compound & space group & system & functional & remark & result \\
\hline
LiCrBr₄ (lithium chromium bromide) & P2/m & isolated sheet, 3 monolayers & LDA+U & - & conduction-band effective mass 0.93 m0 \\
crystalline Hf₃YN₄ on Al₂O₃, with 7 interfacial O atoms per nm² & - & - & r2SCAN & a learned potential made the glass; this method failed its lab check & effective metal work function 4.693 eV \\
GeHf₂S₄Se & P2₁/m & - & r2SCAN & - & atomic volume 24.2 Å³/atom \\
FeU₂Se₅ (iron uranium selenide) & C2/c & - & r2SCAN & - & net magnetization 0.00 Bohr magnetons per atom \\
Nb5Te4 & I4/m & dilute Al solute & r2SCAN & it replaces Te; with a chemical potential of -1.03 eV for the replaced atom & enthalpy of solution from the pure element -0.14 eV \\
Al₆Ca₄O₁₂Po & I4̄3m & - & r2SCAN & - & average net Bader charge per Ca atom 1.60 e; average net Bader charge per Al atom 2.57 e; average net Bader charge per Po atom -1.45 e; average net Bader charge per O atom -1.70 e \\
Ti3WIr4 & I4/mmm & - & r2SCAN & - & formation energy -0.70 eV/atom \\
strontium arsenide & P3̄m1 & point defect Ge_{As}, 1 of 12 replaced & PBEsol & - & length of lattice vector a 5.244 angstrom; length of lattice vector c 6.670 angstrom; doped-site bond distance d_avg, averaged over the 8 nearest neighbours 3.268 angstrom; relative variation of the volume per atom 0.174 % \\
PSrTe₃ & P2₁/c & point defect S_{P}, in the growth environment that most promotes this defect & r2SCAN+rVV10 with HSE06 band edges & - & formation energy in the +1 charge state with the Fermi level at the valence band maximum 1.16 eV; formation energy in the 0 charge state with the Fermi level at the valence band maximum 2.50 eV; formation energy in the -1 charge state with the Fermi level at the valence band maximum 3.41 eV; formation energy in the -2 charge state with the Fermi level at the valence band maximum 5.00 eV; formation energy in the -3 charge state with the Fermi level at the valence band maximum 6.78 eV \\
Al₂NbVO₈ (aluminum niobium vanadium oxide) & Pmma & SL with (m, n) = (2, 2) & LDA & - & hole eff. mass (directional harmonic avg.) 1.550 m0 \\
Cu(100) (Fm3̄m)/CoF₂(100) (P4₂/mnm) & - & - & r2SCAN+rVV10 & this method failed a lab check: work of separation & work of separation per unit area 0.847 J/m² \\
melt-quenched amorphous 53.8Al₂O₃·46.2MgO & - & - & r2SCAN+rVV10 & a learned potential made the glass & density ρ 3.059 g/cm^3; Young's modulus of elasticity 141.992 GPa; cation coordination number (mean) 4.564; bond length (mean) 1.870 angstrom; per-atom formation energy -3.154 eV/atom \\
AgBiCl₂S & Cmcm & point defect F_{S} & r2SCAN with HSE06 band edges & - & ZPL (h⁺ capture at q = 0) 1.55 eV; relaxation energy for hole capture in charge state 0 1.00 eV; average phonon energy for hole capture in charge state 0 14 meV; Huang–Rhys factor (lower bound) for hole capture in the 0 charge state 69.4; classical barrier height E_b for nonradiative h⁺ capture at q = 0 0.08 eV; photoluminescence peak energy for radiative recombination of a valence-band hole with the defect in charge state 0 0.56 eV \\
crystalline Ti₃ZrN₄ on HfO₂, with 4.5 interfacial O atoms per nm² & - & - & r2SCAN with HSE06 band edges & a learned potential made the glass; doubtful & p-type Schottky barrier 3.393 eV \\
MgMnNi4Au2N2 & I4/mmm & - & PBEsol & not the ground state & bulk modulus 195 GPa \\
LiMgTeI & R3m & - & PBEsol & - & softest optical mode frequency at q = 0 (negative if unstable) 32.39 cm-1; lattice thermal conductivity at 300 K, averaged over x, y and z 3.035 W m-1 K-1; κ_L perpendicular to c at 300 K 3.388 W m-1 K-1; c-axis lattice thermal conductivity at 300 K 2.329 W m-1 K-1; mean κ_lat of the monoisotopic crystal at T = 300 K 3.059 W m-1 K-1 \\